Simulation summary

According to Boltzmann equation in PBEsol, Fe2TiO5 (space group Cmcm) (temperature: 300, grain: 50) (remark: without scattering by spins) has a mean lattice thermal conductivity at 300 K by the Boltzmann equation in PBEsol of 6.26 W/(m K), a lattice thermal conductivity in its worst direction at 300 K by the Boltzmann equation in PBEsol of 5.59 W/(m K), a ratio of the best direction's lattice thermal conductivity to the worst's at 300 K by the Boltzmann equation in PBEsol of 1.27 and a mean lattice thermal conductivity in grains of 50 nm at 300 K by the Boltzmann equation in PBEsol of 3.43 W/(m K).